r2SCAN with HSE06 band edges predicts that crystalline V on amorphous HfO$_2$, with 2 interfacial O atoms per nm² (remark: a learned potential made the glass; doubtful) has a hole barrier of 4.208 eV. r2SCAN+rVV10 with HSE06 band edges gives a Ti$_2$AlN(0001) contact to Bi$_2$Se$_3$(0001) (remark: this method failed a lab check: a barrier's change between two metals on one substrate) a hole barrier of 1.04 eV. r2SCAN with HSE06 band edges gives crystalline NbTi on amorphous Al$_2$O$_3$ (remark: a learned potential made the glass; doubtful) a hole barrier of 4.342 eV. r2SCAN with hybrid band edges predicts that amorphous Al$_{0.9}$Be$_{0.1}$O$_{0.88}$N$_{0.38}$ on a GaN substrate (remark: a learned potential made the glass) has a hole barrier of 0.438 eV.